| compound | symmetry | theory | result |
|---|---|---|---|
| Sr2Pd3Sb | R-3m | DFT (r2SCAN) | E_hull 74 meV/atom; atomization energy per atom 3.84 eV per atom; density of states at the Fermi level 0.37 per eV per atom; unrenormalised electronic heat capacity coefficient 5.22 mJ/(mol K²); volumetric mass density 7.78 g/cm3; SOC-corrected formation energy -0.757 eV per atom |
| CaRhIrGa2 | I-4m2 | DFT (r2SCAN) | E_hull 0.0 meV/atom; atomization energy per atom 4.79 eV per atom; density of states at the Fermi level 0.23 per eV per atom; unrenormalised electronic heat capacity coefficient 2.70 mJ/(mol K²); volumetric mass density 8.69 g/cm3; SOC-corrected formation energy -0.712 eV per atom |
| Mg23Y6As | Fm-3m | DFT (r2SCAN) | E_hull 0.0 meV/atom; atomization energy per atom 2.44 eV per atom; density of states at the Fermi level 0.56 per eV per atom; unrenormalised electronic heat capacity coefficient 39.9 mJ/(mol K²); volumetric mass density 2.66 g/cm3 |
| Ga3Rh4La2Ge | P-4m2 | DFT (r2SCAN) | E_hull 37 meV/atom; atomization energy per atom 5.09 eV per atom; density of states at the Fermi level 0.54 per eV per atom; unrenormalised electronic heat capacity coefficient 12.8 mJ/(mol K²); volumetric mass density 8.58 g/cm3 |
| Au3RuNb12 | Pmmm | DFT (r2SCAN) | E_hull 2 meV/atom; atomization energy per atom 6.02 eV per atom; density of states at the Fermi level 1.13 per eV per atom; unrenormalised electronic heat capacity coefficient 42.6 mJ/(mol K²); volumetric mass density 10.67 g/cm3; SOC-corrected formation energy -0.190 eV per atom |
| AlZnCa6 | I4/mmm | DFT (r2SCAN) | E_hull 31 meV/atom; atomization energy per atom 2.31 eV per atom; density of states at the Fermi level 0.70 per eV per atom; unrenormalised electronic heat capacity coefficient 13.12 mJ/(mol K²); volumetric mass density 2.04 g/cm3 |
| SnGe5Te7 | Cmc21 | r2SCAN+rVV10 | E_hull 53 meV/atom; atomization energy per atom 3.23 eV per atom; density of states at the Fermi level 0.53 per eV per atom; unrenormalised electronic heat capacity coefficient 16.1 mJ/(mol K²); volumetric mass density 6.30 g/cm3; SOC-corrected formation energy -0.049 eV per atom |
| Ir4Rh3Ni4 | Immm | DFT (r2SCAN) | E_hull 35 meV/atom; atomization energy per atom 5.75 eV per atom; density of states at the Fermi level 1.08 per eV per atom; unrenormalised electronic heat capacity coefficient 27.9 mJ/(mol K²); volumetric mass density 15.45 g/cm3; SOC-corrected formation energy 0.004 eV per atom |
| Zr2P | Cmmm | DFT (r2SCAN) | E_hull 6 meV/atom; atomization energy per atom 6.11 eV per atom; density of states at the Fermi level 0.67 per eV per atom; unrenormalised electronic heat capacity coefficient 4.77 mJ/(mol K²); volumetric mass density 6.21 g/cm3 |
| CrNbP | Pnma | DFT (r2SCAN) | E_hull 0.0 meV/atom; atomization energy per atom 5.20 eV per atom; density of states at the Fermi level 0.36 per eV per atom; unrenormalised electronic heat capacity coefficient 2.55 mJ/(mol K²); volumetric mass density 7.14 g/cm3 |
| Ga3Pt2Y | P6/mmm | DFT (r2SCAN) | E_hull 84 meV/atom; atomization energy per atom 4.86 eV per atom; density of states at the Fermi level 0.33 per eV per atom; unrenormalised electronic heat capacity coefficient 4.62 mJ/(mol K²); volumetric mass density 10.93 g/cm3; SOC-corrected formation energy -0.840 eV per atom |
| Au4Pd4Zr | I4/mmm | DFT (r2SCAN) | E_hull 20 meV/atom; atomization energy per atom 4.39 eV per atom; density of states at the Fermi level 0.23 per eV per atom; unrenormalised electronic heat capacity coefficient 4.86 mJ/(mol K²); volumetric mass density 14.51 g/cm3; SOC-corrected formation energy -0.427 eV per atom |